Computed values

According to HSE06, La(SO$_{4}$)Br [C2/m] has a computed least direct gap of 4.81 eV and a computed band gap with spin-orbit coupling of 4.76 eV.
According to HSE06, BaAgSF [P4/nmm] has a computed least direct gap of 2.52 eV and a computed band gap with spin-orbit coupling of 2.51 eV.
At the r2SCAN+U level, Rb$_{2}$MnVF$_{6}$ [Fm-3m] shows a computed least direct gap of 3.04 eV.
At the HSE06 level, BiSbO$_{3}$ [R-3] shows a computed least direct gap of 3.55 eV, a computed band gap with spin-orbit coupling of 2.82 eV and a computed least direct gap with spin-orbit coupling of 3.31 eV.